Computed values

hexagonal Mo₂MnFe₃ intermetallic (space group P6₃/mmc) | r2SCAN | 4d-projected electron count per Mo site in the occupied bands 5.4 | Mo 4d-band center vs. EF (occupied states) -2.40 eV | 3d-projected electron count per Mn site in the occupied bands 5.7 | Mn 3d-band center vs. EF (occupied states) -2.75 eV | 3d-projected electron count per Fe site in the occupied bands 6.7 | Fe 3d-band center vs. EF (occupied states) -2.84 eV
Tl2MnScO6 (space group P1) | r2SCAN | 3d-projected electron count per Sc site in the occupied bands 1.2 | centre of gravity of the occupied Sc 3d states with respect to the top of the valence band -4.03 eV | 2p-projected electron count per O site in the occupied bands 5.0 | centre of gravity of the occupied O 2p states with respect to the top of the valence band -3.44 eV
monoclinic Hf₈Sb₂As (space group C2/m) | r2SCAN | 5d-projected electron count per Hf site in the occupied bands 3.1 | Hf 5d-band center vs. EF (occupied states) -1.76 eV | 5s-projected electron count per Sb site in the occupied bands 1.4 | Sb 5s-band center vs. EF (occupied states) -10.46 eV | 5p-projected electron count per Sb site in the occupied bands 3.6 | Sb 5p-band center vs. EF (occupied states) -3.79 eV
tetragonal LaTa₂Ru₂ intermetallic (space group I4/mmm) | r2SCAN | 4d-projected electron count per Ru site in the occupied bands 7.3 | Ru 4d-band center vs. EF (occupied states) -2.69 eV
tetragonal TlBa₂PrCu₂O₇ (space group P4/mmm) | r2SCAN+U | 5d-projected electron count per Pr site in the occupied bands 1.3 | centre of gravity of the occupied Pr 5d states with respect to the top of the valence band -3.06 eV | 3d-projected electron count per Cu site in the occupied bands 9.2 | centre of gravity of the occupied Cu 3d states with respect to the top of the valence band -3.84 eV | 2p-projected electron count per O site in the occupied bands 5.1 | centre of gravity of the occupied O 2p states with respect to the top of the valence band -2.01 eV
SrCu5In (space group I-4m2) | r2SCAN | 3d-projected electron count per Cu site in the occupied bands 9.8 | Cu 3d-band center vs. EF (occupied states) -2.94 eV | 5s-projected electron count per In site in the occupied bands 1.4 | In 5s-band center vs. EF (occupied states) -6.30 eV | 5p-projected electron count per In site in the occupied bands 2.9 | In 5p-band center vs. EF (occupied states) -3.25 eV
tetragonal Ag₂InBSe₄ (space group I4̄) | r2SCAN | 4d-projected electron count per Ag site in the occupied bands 9.9 | centre of gravity of the occupied Ag 4d states with respect to the top of the valence band -3.35 eV | 5s-projected electron count per In site in the occupied bands 1.1 | centre of gravity of the occupied In 5s states with respect to the top of the valence band -6.23 eV | 5p-projected electron count per In site in the occupied bands 1.6 | 2p-projected electron count per B site in the occupied bands 2.3
rhombohedral Tl₃La₃US₈ (thallium lanthanum uranium sulfide) (space group R3̄m) | r2SCAN+rVV10 | 6d-projected electron count per U site in the occupied bands 2.3 | 5f-projected electron count per U site in the occupied bands 2.8 | centre of gravity of the occupied U 5f states with respect to the top of the valence band -0.74 eV | 3p-projected electron count per S site in the occupied bands 4.6 | centre of gravity of the occupied S 3p states with respect to the top of the valence band -2.63 eV
orthorhombic LuNiGe₂ (lutetium nickel germanide) (space group Cmcm) | r2SCAN | 5d-projected electron count per Lu site in the occupied bands 2.2 | Lu 5d-band center vs. EF (occupied states) -3.30 eV | 4f-projected electron count per Lu site in the occupied bands 14 | Lu 4f-band center vs. EF (occupied states) -5.48 eV | 3d-projected electron count per Ni site in the occupied bands 8.9 | Ni 3d-band center vs. EF (occupied states) -2.51 eV
tetragonal CaZr(AsO₄)₂ (space group I4̄m2) | r2SCAN | 4d-projected electron count per Zr site in the occupied bands 1.7 | centre of gravity of the occupied Zr 4d states with respect to the top of the valence band -3.24 eV | 4s-projected electron count per As site in the occupied bands 0.5 | centre of gravity of the occupied As 4s states with respect to the top of the valence band -8.05 eV | 4p-projected electron count per As site in the occupied bands 1.2 | centre of gravity of the occupied As 4p states with respect to the top of the valence band -4.51 eV
monoclinic BaCa₅Te₆ (barium calcium telluride) (space group C2/m) | r2SCAN+rVV10 | 5p-projected electron count per Ba site in the occupied bands 6.0 | centre of gravity of the occupied Ba 5p states with respect to the top of the valence band -12.67 eV | 5s-projected electron count per Te site in the occupied bands 1.8 | centre of gravity of the occupied Te 5s states with respect to the top of the valence band -9.93 eV | 5p-projected electron count per Te site in the occupied bands 5.4 | centre of gravity of the occupied Te 5p states with respect to the top of the valence band -1.53 eV
monoclinic Ag₂Mg₂SeO₆ (space group C2/m) | r2SCAN | 4d-projected electron count per Ag site in the occupied bands 9.8 | centre of gravity of the occupied Ag 4d states with respect to the top of the valence band -2.75 eV | 4p-projected electron count per Se site in the occupied bands 1.4 | centre of gravity of the occupied Se 4p states with respect to the top of the valence band -7.28 eV | 2p-projected electron count per O site in the occupied bands 5.1 | centre of gravity of the occupied O 2p states with respect to the top of the valence band -3.63 eV
orthorhombic Ba₃RhAg₂ intermetallic (space group Pnma) | r2SCAN | 5p-projected electron count per Ba site in the occupied bands 6.0 | Ba 5p-band center vs. EF (occupied states) -14.17 eV | 4d-projected electron count per Rh site in the occupied bands 9.0 | Rh 4d-band center vs. EF (occupied states) -1.49 eV | 4d-projected electron count per Ag site in the occupied bands 9.9 | Ag 4d-band center vs. EF (occupied states) -4.85 eV
monoclinic Ba₃ZrV₂O₉ (barium zirconium vanadium oxide) (space group C2) | r2SCAN+U | 5p-projected electron count per Ba site in the occupied bands 5.9 | centre of gravity of the occupied Ba 5p states with respect to the top of the valence band -11.34 eV | 4d-projected electron count per Zr site in the occupied bands 1.9 | centre of gravity of the occupied Zr 4d states with respect to the top of the valence band -4.05 eV | 3d-projected electron count per V site in the occupied bands 3.0 | centre of gravity of the occupied V 3d states with respect to the top of the valence band -3.38 eV
hexagonal SrCuGa intermetallic (space group P6̄2m) | r2SCAN | 3d-projected electron count per Cu site in the occupied bands 9.8 | Cu 3d-band center vs. EF (occupied states) -3.00 eV | 4s-projected electron count per Ga site in the occupied bands 1.4 | Ga 4s-band center vs. EF (occupied states) -5.74 eV | 4p-projected electron count per Ga site in the occupied bands 2.7 | Ga 4p-band center vs. EF (occupied states) -2.11 eV
orthorhombic BaNi₂P₄ | r2SCAN | 5p-projected electron count per Ba site in the occupied bands 6.0 | Ba 5p-band center vs. EF (occupied states) -13.41 eV | 3d-projected electron count per Ni site in the occupied bands 8.9 | Ni 3d-band center vs. EF (occupied states) -2.41 eV | 3p-projected electron count per P site in the occupied bands 3.7 | P 3p-band center vs. EF (occupied states) -4.55 eV